Simulation summary

crystal & space group & functional & result \\
\hline
BaAl2O(BO3)2 & P21/m & r²SCAN & shear modulus 19 GPa; Young's modulus (Y) 52 GPa \\
L12 InNi$_3$ & - & r²SCAN & shear modulus 76.9 GPa; Young's modulus (Y) 201 GPa; ν 0.31; ρ 9.55 g cm⁻³; bulk modulus under hydrostatic loading 173 GPa; universal anisotropic index 1.1 \\